Simulation summary

r²SCAN with HSE06 band edges gives a Ge-for-P substitution in defect zinc blende Si3P4 (in the growth that favours it most) a formation energy with Fermi level in mid gap of 1.03 eV.
r²SCAN with HSE06 band edges gives a Be-for-Si substitution in alpha-silicon nitride (site 6c at 0.09 0.83 0.29, in the growth that favours it most) (remark: further charges may be stable) a formation energy with Fermi level in mid gap of 1.10 eV.
r²SCAN+rVV10 with HSE06 band edges predicts that a Cd-on-Sb antisite in chalcopyrite CdSiSb2 (in the growth that favours it most) has a formation energy with Fermi level in mid gap of 1.54 eV.
r²SCAN with HSE06 band edges predicts that a Mg-for-In substitution in CaIn2S4 (calcium indium sulfide) in Cccm, No. 66 (in the growth that favours it most) (remark: further charges may be stable) has a formation energy with Fermi level in mid gap of 0.58 eV.
r²SCAN+rVV10 with HSE06 band edges gives a S self-interstitial in KLaS2 (potassium lanthanum sulfide) in R-3m, No. 166 (in the growth that favours it most) a formation energy with Fermi level in mid gap of 1.24 eV.
r²SCAN with HSE06 band edges predicts that F on S's site in RhSbS3 in Pnma (site 4c at 0.17 0.25 0.49, in the growth that favours it most) has a formation energy with Fermi level in mid gap of 1.24 eV.
r²SCAN with HSE06 band edges gives a Ge vacancy in Ge5Si11 in Cm, No. 8 (site 2a at 0.87 0 0.06, in the growth that favours it most) a formation energy with Fermi level in mid gap of 3.24 eV.
r²SCAN with HSE06 band edges gives a Sm-for-Ga substitution in wurtzite gallium(III) phosphide (in the growth that favours it most) a formation energy with Fermi level in mid gap of 2.59 eV.
r²SCAN+rVV10 with HSE06 band edges gives a Cd vacancy in Cd4BeSe5 in I-4, No. 82 (in the growth that favours it most) (remark: further charges may be stable) a formation energy with Fermi level in mid gap of 1.56 eV.
r²SCAN with HSE06 band edges gives a Pb-for-Tl substitution in TlHCO2 (thallium(I) formate) in Pnna, No. 52 (in equilibrium with the phases into which the crystal would decompose) a formation energy with Fermi level in mid gap of 0.68 eV.
r²SCAN+rVV10 with HSE06 band edges predicts that a Hf self-interstitial in HfI4 (hafnium(IV) iodide) in C2/c, No. 15 (in the growth that favours it most) (remark: further charges may be stable) has a formation energy with Fermi level in mid gap of 1.27 eV.
r²SCAN+rVV10 with HSE06 band edges gives a Ba vacancy in BaIn2Se4 in Fddd, No. 70 (site 8b at 0.12 0.12 0.62, in the growth that favours it most) a formation energy with Fermi level in mid gap of 1.21 eV.
r²SCAN with HSE06 band edges predicts that a Sn-for-Bi substitution in Hf2RuPdBi2 in I-42d, No. 122 (in the growth that favours it most) has a formation energy with Fermi level in mid gap of 0.37 eV.
r²SCAN with HSE06 band edges predicts that a Be-for-B substitution in wurtzite boron phosphide in P63mc, No. 186 (in the growth that favours it most) has a formation energy with Fermi level in mid gap of 0.65 eV.
r²SCAN+rVV10 with HSE06 band edges gives Al on In's site in InAl4Sb5 in Imm2 (in the growth that favours it most) a formation energy with Fermi level in mid gap of 0.00 eV.
r²SCAN with HSE06 band edges predicts that an Y-for-Sr substitution in SrAlF5 (strontium aluminum fluoride) in P21/c, No. 14 (site 4e at 0.26 0.72 0.54, in the growth that favours it most) has a formation energy with Fermi level in mid gap of -1.14 eV.
r²SCAN+rVV10 with HSE06 band edges gives a Cs vacancy in CsNaTe in P4/nmm, No. 129 (in the growth that favours it most) (remark: further charges may be stable) a formation energy with Fermi level in mid gap of 0.17 eV.
r²SCAN with HSE06 band edges gives a H interstitial defect in Ca2B6O11 (dicalcium hexaborate) in P21/c, No. 14 (in the growth that favours it most) a formation energy with Fermi level in mid gap of 1.89 eV.
r²SCAN with HSE06 band edges gives a Si-for-P substitution in MgP4 (magnesium tetraphosphide) in P21/c, No. 14 (site 4e at 0.4 0.61 0.1, in the growth that favours it most) a formation energy with Fermi level in mid gap of 1.02 eV.
r²SCAN with HSE06 band edges gives an O self-interstitial in RbSmO2 in R-3m, No. 166 (in the growth that favours it most) a formation energy with Fermi level in mid gap of 1.70 eV.
r²SCAN+rVV10 with HSE06 band edges predicts that a Nb vacancy in Cu6NbVTe8 in P-42m, No. 111 (in the growth that favours it most) (remark: further charges may be stable) has a formation energy with Fermi level in mid gap of 1.62 eV.
r²SCAN with HSE06 band edges predicts that a Cl-for-O substitution in Mg2HfO4 in C2/m, No. 12 (site 4i at 0.45 0 0.21, in the growth that favours it most) (remark: further charges may be stable) has a formation energy with Fermi level in mid gap of -0.43 eV.
r²SCAN with HSE06 band edges predicts that a F interstitial defect in diamond-cubic germanium (in the growth that favours it most) (remark: further charges may be stable) has a formation energy with Fermi level in mid gap of 1.20 eV.
r²SCAN with HSE06 band edges gives Si on Ga's site in ZnGa2GeN4 in I-42m (in equilibrium with the phases into which the crystal would decompose) a formation energy with Fermi level in mid gap of 0.06 eV.